Calculated properties

r2SCAN+rVV10 predicts that BiCu (space group Pmma, no. 51) has a formation energy relative to the convex hull of 78 meV atom⁻¹, an atomisation energy per atom of 3.26 eV atom⁻¹, a density of states at the Fermi level of 0.29 per eV per atom, an unenhanced Sommerfeld coefficient γ of 1.38 mJ/(mol K²), a mass per unit volume of 10.45 g/cm3 and an energy of formation including the spin-orbit interaction of 0.102 eV atom⁻¹.
r²SCAN gives Ni3Cu2Se8 (space group C2/m, no. 12) a formation energy relative to the convex hull of 44 meV atom⁻¹, an atomisation energy per atom of 3.47 eV atom⁻¹, a density of states at the Fermi level of 0.40 per eV per atom, an unenhanced Sommerfeld coefficient γ of 12.2 mJ/(mol K²) and a mass per unit volume of 6.44 g/cm3.